DFT results

With r2SCAN+rVV10, we obtain for monoclinic In₃BiTe₆ [#6] a density of 6.20 g/cm³ and a cohesive energy of 2.90 eV/atom.
Calculations on tetragonal Al₃Ag [#139] with AM05 yield a density of states within about 0.2 eV of the Fermi level of 0.341 states/eV per atom, a mean Fermi velocity of 12.71 10⁵ m/s, a Drude plasma energy (mean over directions) of 10.14 eV, a Drude plasma energy (in the basal plane) of 10.33 eV, a Drude plasma energy (along c) of 9.745 eV and a resistivity times mean free path, ρλ (mean over directions) of 6.714 10⁻¹⁶ Ω m².
Calculations on monoclinic TeO₂ [#14] with rev-vdW-DF2 yield a density of 5.73 g/cm³ and an energy above competing phases of 7 meV/atom. Experiment gives TeO2 (P41212) a density of 5.89 g/cm³ (288 to 298 K).
Calculations on tetragonal Ni₃Ac₄O₉ [#107] with r2SCAN meta-GGA yield a volume of 13.9 Å³ per atom.
With rev-vdW-DF2, we obtain for a nanosheet of tetragonal BiSrS₂F [#129] (2 layers thick) a cleavage energy of 0.57 J/m².
Calculations on cubic GaNaRb₂F₆ [#225] with r2SCAN meta-GGA yield an electronic permittivity of 2.10, a lowest optical vibration at Γ of 96 cm⁻¹ and a highest vibration at Γ, with the longitudinal shift of 531 cm⁻¹.
With r2SCAN+rVV10, we obtain for orthorhombic Ga₂BaTe₄ [#66] a density of 5.35 g/cm³, an energy above competing phases of -47 meV/atom and a cohesive energy of 3.55 eV/atom.
With HSE06 hybrid DFT, we obtain for orthorhombic InCuCs₂Cl₆ [#44] a calculated least direct gap of 2.01 eV.
Calculations on monoclinic As₂P₂S₄ [#14] with r2SCAN with independent particles and HSE06's gap yield an absorption coefficient at 589 nm of 0.00 per μm.
With r2SCAN meta-GGA, we obtain for orthorhombic NaB₂H₇ [#18] a density of 0.99 g/cm³, an energy above competing phases of 47 meV/atom and a cohesive energy of 3.21 eV/atom.
Calculations on trigonal Cu₂CaSe₂ [#164] with r2SCANh yield a calculated least direct gap of 1.85 eV, a density of 5.51 g/cm³ and an energy above competing phases of 12 meV/atom.
With r2SCAN+rVV10, we obtain for ZnBeTe2 [P-4m2] a net magnetic moment of 0.00 μB per atom.
With r2SCAN meta-GGA, we obtain for hexagonal Sc₂Si [#194] (in the Sc₂Al lattice) a lowest optical phonon at the zone centre (negative if imaginary) of 126.9 cm⁻¹.
With r2SCAN meta-GGA, we obtain for orthorhombic CoTbGe₂ [#63] a density of 8.61 g/cm³, an energy above competing phases of -3 meV/atom and a states at Fermi level of 0.43 per eV per atom.
With DFT (PBEsol), we obtain for trigonal Ga₂InN₃ [#156] a lowest optical phonon at the zone centre (negative if imaginary) of 83.84 cm⁻¹, a mean lattice thermal conductivity at 300 K of 70.37 W/(m K), a lattice thermal conductivity across the c axis at 300 K of 81.17 W/(m K), a lattice thermal conductivity along the c axis at 300 K of 48.76 W/(m K) and a mean lattice thermal conductivity at 300 K with a single isotope of each element of 76.77 W/(m K).
With r2SCAN meta-GGA, we obtain for monoclinic WMnO₄ [#13] a net magnetic moment of 0.00 μB per atom.
Calculations on monoclinic GaNaSi₂N₄ [#7] with r2SCAN meta-GGA yield a net magnetic moment of 0.00 μB per atom.
Calculations on a nanosheet of ZrS₂ (2L, θ = 0°, S aligned over a deeper S atom) with optB88-vdW yield a binding energy of the two layers of 0.381 J/m².
With r2SCAN+D4, we obtain for S3O5F6 [P1] a volume of 14.6 Å³ per atom.
With r2SCAN+D4, we obtain for orthorhombic C₃S₂Cl₄ [#67] a density of 2.08 g/cm³ and an energy above competing phases of 158 meV/atom.
With HSE06 hybrid DFT, we obtain for cubic InCa₂K [#225] a calculated least direct gap of 0.65 eV.
With r2SCAN meta-GGA, we obtain for orthorhombic VUN₂ [#62] (remark: the magnetic order is undecided) a largest atomic moment of 1.17 μB, a magnetisation of 0.28 T, a size of the spin polarisation at Fermi level of 48 % and a lead of parallel spins over the best other order of 4 meV per magnetic atom.
Calculations on ε-TiO with r2SCAN meta-GGA yield a net magnetic moment of 0.00 μB per atom.
With DFT (PBE), we obtain for cubic AlTiPt₂ [#225] a formation energy of -0.92 eV per atom.